First-principles data

Task: estimate the DFT-PBE result for In2NP (space group P3m1).
Answer: volume of the conventional unit cell 167.4 Å³ and number of formula units Z 2

Task: estimate the DFT-PBEsol result for LaAlTa₂O₈ (space group Cmmm, No. 65).
Answer: volume of the conventional unit cell (Z = 2) 296.8 Å³ and volume per atom 12.37 Å³

Q: What does SevenNet-0 (machine-learned potential) give for Pt₂Zn₂Ge (space group P3̄m1, No. 164)?
A: The volume of the conventional unit cell (5 atoms) is 85.15 Å³.

Q: What does WC give for Ca₃InO (space group Pm3̄m, No. 221)?
A: The volume of the conventional unit cell (5 atoms) is 111.8 Å³.

Q: What does MACE-MPA-0 (machine-learned potential) give for Mn₃Pb (space group Fm3̄m, No. 225) (remark: not the ground state)?
A: The volume of the conventional unit cell (16 atoms) is 248.6 Å³.

Q: What does MS1 give for BaVSbO₆ (space group P312, No. 149)?
A: The volume of the conventional unit cell (Z = 1) is 135.8 Å³.

Task: estimate the r²SCAN+rVV10 result for ScGaSb₂ (space group P3m1, No. 156).
Answer: volume of the conventional unit cell 110.4 Å³, number of formula units Z 1 and volume per atom 27.59 Å³

Q: What does PET-MAD-S 1.6 (machine-learned potential) give for B3 MgSe?
A: The volume of the conventional unit cell is 211.2 Å³ and the number of formula units Z is 4.

Q: What does DFT (LDA) give for perovskite KMgF₃ (space group Pm3̄m, No. 221)?
A: The volume of the conventional unit cell (Z = 1) is 61.02 Å³.

Q: What does MACE-MPA-0 (machine-learned potential) give for h-BN-type MgO?
A: The volume of the conventional unit cell (4 atoms) is 44.95 Å³.

Task: estimate the DFT-r2SCAN result for YScO2 (space group R-3m).
Answer: volume of the conventional unit cell (hexagonal axes, 12 atoms) 200.5 Å³

Q: What does r²SCAN+rVV10 give for LaCoGe (space group P4/nmm)?
A: The volume of the conventional unit cell (Z = 2) is 124.4 Å³ and the volume per atom is 20.74 Å³.

Q: What does vdW-DF3-opt2 give for KAs₄O₆Br (space group P6/mmm, No. 191)?
A: The volume of the conventional unit cell (Z = 1) is 214.4 Å³ and the volume per atom is 17.87 Å³.

Q: What does DFT-r2SCAN give for Zr₂MnRh (space group Cmmm, No. 65)?
A: The volume of the conventional unit cell (16 atoms) is 269.3 Å³ and the volume per atom is 16.83 Å³.

Task: estimate the MACE-MPA-0 (machine-learned potential) result for La₃Rh₂NiSn₃ (space group P6̄2m, No. 189).
Answer: volume of the conventional unit cell (Z = 1) 205.8 Å³

Q: What does r²SCAN+rVV10 give for K₂Ni₃As₃ (space group P6̄m2, No. 187)?
A: The volume of the conventional unit cell (16 atoms) is 339.0 Å³.

Task: estimate the DFT-r2SCAN result for BeAlB (space group F4̄3m, No. 216).
Answer: volume of the conventional unit cell (Z = 4) 121.3 Å³

Q: What does DFT-r2SCAN give for fersmite (CaNb₂O₆)?
A: The volume of the conventional unit cell is 452.5 Å³ and the number of formula units Z is 4.

Q: What does DFT-PBEsol give for Mg₃CdCu₈ (space group P4̄m2, No. 115)?
A: The volume of the conventional unit cell (12 atoms) is 167.5 Å³.

Q: What does PET-OMat-S (machine-learned potential) give for Sr₂NiCoO₆ (space group P4/mmm, No. 123)?
A: The volume of the conventional unit cell is 117.2 Å³ and the number of formula units Z is 1.

Q: What does r²SCAN+rVV10 give for AgHg₂InSe₄ (space group I4̄2m, No. 121)?
A: The volume of the conventional unit cell is 452.8 Å³ and the number of atoms in the cell is 16.

Task: estimate the SevenNet-l3i5 (machine-learned potential) result for Zr₂MoPt (space group Fm3̄m, No. 225).
Answer: volume of the conventional unit cell 296.1 Å³, number of atoms in the cell 16 and volume per atom 18.51 Å³

Q: What does PET-MAD-S 1.6 (machine-learned potential) give for AgBaF₃ (space group Pm3̄m, No. 221)?
A: The volume of the conventional unit cell is 90.50 Å³ and the number of formula units Z is 1.

Task: estimate the DFT-PBEsol result for KMoCl6 (space group R-3).
Answer: volume of the conventional unit cell (hexagonal axes) 672.6 Å³ and number of formula units Z 3